First-principles data

## Mg2PtCu in No. 47
r2SCAN meta-GGA results
states at Fermi level with spin-orbit coupling: 0.29 per eV per atom
cohesive energy with spin-orbit coupling: 3.58 eV/atom

## Ta6NbIr in No. 65
r2SCAN meta-GGA results
states at Fermi level with spin-orbit coupling: 0.93 per eV per atom
cohesive energy with spin-orbit coupling: 7.47 eV/atom

## Ba2Pt7Zn12 in No. 174
r2SCAN meta-GGA results
states at Fermi level with spin-orbit coupling: 0.33 per eV per atom

## Cs2At2Cl5 in No. 12
r2SCAN+rVV10 results
states at Fermi level with spin-orbit coupling: 0.25 per eV per atom

## Ca2NiCuSn4 in No. 38
r2SCAN meta-GGA results
states at Fermi level with spin-orbit coupling: 0.35 per eV per atom

## La2RhIrGa in No. 129
r2SCAN meta-GGA results
states at Fermi level with spin-orbit coupling: 0.42 per eV per atom

## Au2Al2Bi in No. 139
r2SCAN meta-GGA results
states at Fermi level with spin-orbit coupling: 0.31 per eV per atom

## PtAu2Zn6 in Fmmm
r2SCAN meta-GGA results
states at Fermi level with spin-orbit coupling: 0.24 per eV per atom

## Y4PtSe2S in No. 10
r2SCAN meta-GGA results
states at Fermi level with spin-orbit coupling: 0.53 per eV per atom

## Th2CuAuAl6 in No. 99
r2SCAN meta-GGA results
states at Fermi level with spin-orbit coupling: 0.37 per eV per atom

## YMgPt6 in No. 123
r2SCAN meta-GGA results
states at Fermi level with spin-orbit coupling: 0.80 per eV per atom
cohesive energy with spin-orbit coupling: 5.38 eV/atom

## SrNi4Sn2 in No. 140
r2SCAN meta-GGA results
states at Fermi level with spin-orbit coupling: 0.66 per eV per atom